r2SCAN+U run on tetragonal GeVO4 (I41md, tetragonal) finished: shear modulus = 142 GPa, Young's modulus = 360 GPa
r2SCAN run on cubic plutonium dodecaboride (Fm-3m, cubic) finished: shear modulus = 226 GPa, Young's modulus = 507 GPa, Poisson ratio = 0.12, density = 5.94 g/cm³, hydrostatic bulk modulus = 224 GPa, universal anisotropy index = 0.13 [experiment: density 5.842 g/cm³ (fcc)]